Calculated properties

According to DFT (r2SCAN), Zr3O3N2 in Cmcm has a unit cell volume of 458.6 Å³ and a number of atoms in the cell of 32. At the BEEF-vdW level, manganese disulphide (MnS2) in P-3m1 shows a cell volume (3 atoms) of 60.08 Å³. According to DFT (r2SCAN), Bi2Ge2O7 in Fd-3m has a unit cell volume of 1052 Å³, a number of atoms in the cell of 88 and a volume per atom of 11.96 Å³. According to MACE-MPA-0 (machine-learned potential), CrRh3 in Pm-3m has a unit-cell volume (4 atoms) of 55.33 Å³ and a volume per atom of 13.83 Å³. At the r²SCAN+rVV10 level, EuBr2 in Fm-3m shows a unit-cell volume of 387.5 Å³ and a number of atoms in the cell of 12. At the PET-OMAD-S (machine-learned potential) level, hcp Nb in P63/mmc shows a cell volume of 36.10 Å³, a number of atoms in the cell of 2 and a volume per atom of 18.05 Å³. According to DFT (PBEsol), MgCd4S4Te in I-4m2 has a conventional cell volume of 520.7 Å³ and a number of formula units Z of 2. At the PBE+D3(BJ) level, Sb8S6Te5Se in Pm shows a volume of the conventional unit cell of 551.1 Å³ and a number of atoms in the cell of 20. According to DFT (r2SCAN), SrPtCuZn in R3m has a conventional cell volume (hexagonal axes) of 257.3 Å³ and a number of formula units Z of 3. According to DFT (PBEsol), Cu2InAlSe4 in I-4 has a volume of the unit cell of 361.8 Å³, a number of formula units Z of 2 and a volume per atom of 22.61 Å³. At the r²SCAN+rVV10 level, Mg2HgZn2Se5 in I-4m2 shows a conventional cell volume (20 atoms) of 501.6 Å³. According to PET-OMat-S (machine-learned potential), Mg6Zn4Se2TeS7 in Pm has a cell volume of 472.0 Å³ and a number of atoms in the cell of 20.